Computed values

trigonal SrGaSnH in No. 156; GGA-PBE; unit cell volume 90.36 Å³; number of atoms in the cell 4; volume per atom 22.59 Å³
tetragonal LaZn2Al2 in No. 139; HSE; unit cell volume 200.5 Å³; number of atoms in the cell 10
hexagonal Ca2ThO3 in No. 194; r²SCAN; unit cell volume 180.6 Å³; number of atoms in the cell 12
monoclinic KSbB2O6 in No. 9; GGA-PBE; unit cell volume 518.8 Å³; number of atoms in the cell 40; volume per atom 12.97 Å³
tetragonal Mn6ZnGeC2 in No. 123; PET-OMat-S (machine-learned potential); unit cell volume 110.9 Å³; number of formula units Z 1; volume per atom 11.09 Å³
orthorhombic SrCaO2 in No. 62; SevenNet-0 (machine-learned potential); unit cell volume 261.0 Å³; number of formula units Z 4
tetragonal Ag2InGaSe4 in No. 82; r²SCAN+rVV10; unit cell volume (16 atoms) 417.0 Å³; volume per atom 26.06 Å³
CsCl-type TiFe; GGA-PBEsol; unit cell volume 24.74 Å³; number of atoms in the cell 2
hexagonal Bi2InGaO6 in No. 187; GGA-PBE; unit cell volume (10 atoms) 148.8 Å³
orthorhombic TaNiGe in No. 62; GGA-PBE; unit cell volume (12 atoms) 171.5 Å³
hexagonal Sc5Si3 in No. 193; RPBE; unit cell volume 322.9 Å³; number of atoms in the cell 16; volume per atom 20.18 Å³
PtNi8 in I4/mmm; SevenNet-l3i5 (machine-learned potential); unit cell volume (Z = 2) 205.9 Å³; volume per atom 11.44 Å³